r²SCAN+U run on Mn3 Ni2 O24 P6 V1 [P1, No. 1] finished: elastic constant C44 = 63.3 GPa, elastic constant C55 = 42.2 GPa, elastic constant C66 = 50.4 GPa, elastic constant C14 = -3.3 GPa, elastic constant C15 = 4.9 GPa, elastic constant C16 = 1.5 GPa
r2SCAN run on LaNiBi [F-43m], at 600 K finished: median phonon mean free path for heat conduction = 5.2 nm, median group velocity of heat-carrying phonons = 2.2 km/s, median relaxation time of heat-carrying phonons = 2.5 ps
r²SCAN with HSE06 band edges run on CdGa4As4S [R3m], Fe on Ga's site, site 3a at 0 0 0.6 finished: charge-state transition level (0/1−) referenced to the VBM = 0.52 eV, charge-state transition level (0/1−) under the CBM = 0.72 eV
r²SCAN+rVV10 run on La3 N1 Zn1 [Pm-3m, No. 221] finished: imaginary part of the dielectric constant due to interband transitions at 0.5 eV = 45, imaginary part of the dielectric constant due to interband transitions at 0.75 eV = 14, imaginary part of the dielectric constant due to interband transitions at 1 eV = 12, imaginary part of the dielectric constant due to interband transitions at 1.25 eV = 14, imaginary part of the dielectric constant due to interband transitions at 1.5 eV = 23, imaginary part of the dielectric constant due to interband transitions at 2 eV = 17